{"compound": "FeB2 (iron diboride)", "space_group": "Pmmn", "method": "r²SCAN", "incompressibility [GPa]": 278}
{"compound": "K2Ag2GeS4", "space_group": "Fddd", "method": "r²SCAN", "elastic tensor component C44 [GPa]": 11.5, "elastic tensor component C55 [GPa]": 17.4, "elastic tensor component C66 [GPa]": 6.5}